Simulation summary

Cu₂ZnTiS₄ (Pmn2₁, No. 31) was studied in PBEsol, where its volume of the conventional unit cell equals 294.4 Å³ and its number of atoms in the cell equals 16. Within rigid-ion Morse (force field), rutile-type ZrO₂ (P4₂/mnm, No. 136) is found to have a volume of the conventional unit cell (6 atoms) of 76.77 Å³.